DFT results

Task: estimate the PW91 result for rhodium (Rh).
Answer: unit cell volume (4 atoms) 56.44 Å³ and volume per atom 14.11 Å³

Q: What does HSE06 give for La2ZrSn2 (Immm)?
A: The unit cell volume (10 atoms) is 303.6 Å³.

Task: estimate the rev-vdW-DF2 result for MnPTe₃ (C2).
Answer: unit-cell volume (20 atoms) 523.6 Å³

Task: estimate the PBEsol result for AuNiSe₂ (Amm2).
Answer: unit-cell volume 496.5 Å³, number of atoms in the cell 24 and volume per atom 20.69 Å³

Q: What does PET-MAD-S 1.6 (machine-learned potential) give for lead titanate (PbTiO₃) (Amm2)?
A: The cell volume V is 125.9 Å³, the number of formula units Z is 2 and the volume per atom is 12.59 Å³.

Q: What does r²SCAN give for Pr₅Si₃O₁₂N (P6₃/m)?
A: The volume of the conventional unit cell is 580.0 Å³ and the number of formula units Z is 2.

Q: What does HSE06 give for Zr₃Co₃Zn₂Hg (Amm2) (remark: doubtful: the cell isn't fully relaxed)?
A: The cell volume is 306.8 Å³, the number of atoms in the cell is 18 and the volume per atom is 17.04 Å³.

Q: What does HSE06 give for Sr₅Mo₂N₇ (P1̄)?
A: The cell volume (28 atoms) is 498.7 Å³ and the volume per atom is 17.81 Å³.

Task: estimate the HSE06+D3 result for phosphorus trifluoride (PF₃) (Pa3̄).
Answer: conventional cell volume 569.6 Å³ and number of formula units Z 8

Q: What does HSE12s give for HgZn₃S₂Se₂ (Pmm2)?
A: The unit-cell volume is 183.3 Å³ and the number of formula units Z is 1.

Q: What does r²SCAN give for Pb₄TeSe₃ (R3m)?
A: The unit-cell volume (hexagonal axes) is 754.3 Å³ and the number of formula units Z is 3.

Task: estimate the rVV10 result for W3MoS5Se3 (P3m1).
Answer: volume of the unit cell 235.2 Å³, number of formula units Z 1 and volume per atom 19.60 Å³

Task: estimate the r²SCAN result for La₂Ga₄O₉ (Pbam).
Answer: unit-cell volume 395.7 Å³ and number of formula units Z 2

Task: estimate the r²SCAN result for NbNi₁₄Zn (P4/mmm).
Answer: cell volume (Z = 1) 176.8 Å³ and volume per atom 11.05 Å³

Task: estimate the MACE-MPA-0 (machine-learned potential) result for KNaAl₂Si₂ (P4mm).
Answer: unit cell volume (6 atoms) 137.4 Å³ and volume per atom 22.90 Å³

Q: What does PET-MAD-S 1.6 (machine-learned potential) give for wurtzite zinc telluride?
A: The unit cell volume is 114.1 Å³ and the number of atoms in the cell is 4.